According to r2SCAN and r2SCAN+rVV10, C7H3KN2O6 [C2/c] has a highest LO frequency of the IR-active modes of 3220 cm⁻¹.

According to r²SCAN, BaCaTi2O6 [Amm2] has a highest LO frequency of the IR-active modes of 823 cm⁻¹.

According to r2SCAN+U and HSE06, 3R-copper(I) chromite has a highest LO frequency of the IR-active modes of 771 cm⁻¹.

At the r2SCAN and r2SCAN+rVV10 level, ordered InSe0.75S0.25 [P6_3mc] shows a highest LO frequency of the IR-active modes of 270 cm⁻¹.

According to r²SCAN, Hf2N2Se [P6_3/mmc] has a highest LO frequency of the IR-active modes of 665 cm⁻¹.

According to r²SCAN, Ti3O3N2 [Cmcm] has a highest LO frequency of the IR-active modes of 839 cm⁻¹.

At the r²SCAN level, Li2In2GeS6 [Cc] shows a highest LO frequency of the IR-active modes of 440 cm⁻¹.

According to r²SCAN, CaCuScTe2Se [Cmcm] has a highest LO frequency of the IR-active modes of 254 cm⁻¹.